Compound & Symmetry & Theory & Relative spread of the superconducting gap over the Fermi surface (r2SCAN, with any SOC correction) [%] & Intrinsic London penetration depth from r²SCAN, with any correction for spin-orbit coupling [nm] & Clean-limit coherence length (r2SCAN, with any SOC correction) [nm] & r2SCAN λ⟨ω²⟩ with spin-orbit correction where applied [meV²] & Logarithmic moment ω$_{log}$ of the Eliashberg spectral function at the r2SCAN level, after any spin-orbit correction [meV] \\
\hline
Sc$_{4}$AsS$_{3}$ & I4/mmm & r²SCAN & 77 & 45 & 372 & 256 & 19.9 \\